DFT results

[r²SCAN] Ba2LuBiO6 (R-3, No. 148): E_hull = 0.0 meV/atom, energy of cohesion = 5.45 eV atom⁻¹, ρ = 8.09 g/cc, DFT+SOC formation energy = -2.629 eV atom⁻¹
[r2SCAN+rVV10] Li2SnBr4 (C2/m, No. 12): E_hull = 47 meV/atom, energy of cohesion = 3.11 eV atom⁻¹, ρ = 3.91 g/cc, DFT+SOC formation energy = -1.295 eV atom⁻¹
[r2SCAN+rVV10] Tl2PuSbSe4 (P2/m, No. 10): E_hull = 6 meV/atom, energy of cohesion = 3.64 eV atom⁻¹, ρ = 7.77 g/cc, DFT+SOC formation energy = -0.838 eV atom⁻¹
[r2SCAN+rVV10] K2TbDyS4 (P2/m, No. 10) (remark: 4f levels left out): E_hull = 0.0 meV/atom, ρ = 4.29 g/cc
[r²SCAN] Li3PdF6 (R-3, No. 148): E_hull = 55 meV/atom, energy of cohesion = 3.87 eV atom⁻¹, ρ = 3.60 g/cc
[r²SCAN] K3NbO(HF2)F5 (C2/c): E_hull = 16 meV/atom, energy of cohesion = 4.56 eV atom⁻¹, ρ = 2.88 g/cc
[r2SCAN+rVV10] FrSrAt3 (Cmcm, No. 63): E_hull = 0.0 meV/atom, ρ = 6.16 g/cc, DFT+SOC formation energy = -1.509 eV atom⁻¹
[r2SCAN+U] Cd5V3O(PO4)6 (C2/c): E_hull = 0.0 meV/atom, ρ = 4.59 g/cc
[r²SCAN] Na5ReO6 (C2/m, No. 12): E_hull = 0.0 meV/atom, energy of cohesion = 4.41 eV atom⁻¹, ρ = 4.65 g/cc, DFT+SOC formation energy = -1.906 eV atom⁻¹
[r2SCAN+U+rVV10] Fe(OH)Br (C2/m, No. 12): E_hull = 0.0 meV/atom, ρ = 4.31 g/cc
[r²SCAN] Na4PmTb3S8 (R-3m, No. 166): E_hull = 2 meV/atom, ρ = 4.35 g/cc
[r2SCAN+rVV10] C13H18N4O3S (P-1, No. 2): E_hull = 192 meV/atom, energy of cohesion = 4.66 eV atom⁻¹, ρ = 1.45 g/cc